smithsonite (zinc carbonate) (ZnCO3) | DFT-PBEsol | mean electronic dielectric constant ε∞: 3.486 | mean linear thermal expansivity at 300 K: 10.87 ppm/°C | Grüneisen parameter at 300 K: 1.460 | Cp (300 K): 80.05 J/(mol K) | S_298.15: 80.85 J/(mol K) | directionally averaged long-wavelength refractive index: 1.867 [measured: linear thermal expansion coefficient 23.51 10⁻⁶/K (calcite type, along c, 298 K), heat capacity 80.08 J/(mol K) (298 K), standard entropy 82.4 J/(mol K) (298.15 K), refractive index 1.7]
K₈Te₃Se (space group Pm-3m) | DFT-PBEsol | mean electronic dielectric constant ε∞: 3.507 | mean linear thermal expansivity at 300 K: 27.94 ppm/°C | Grüneisen parameter at 300 K: 1.305 | Cp (300 K): 303.7 J/(mol K) | S_298.15: 567.8 J/(mol K) | directionally averaged long-wavelength refractive index: 1.873